Simulation summary

Compound  Space group  Case  Theory  Remark  Ordering energy by a learned potential's cluster expansion, scaled to DFT [meV per atom]
Zn₂TaN₃ (zinc tantalum nitride)  Cmc2₁  pair: Ta Zn  PET-MAD, in a cluster expansion on structures that the potential relaxed and DFT didn't  not scaled to DFT  159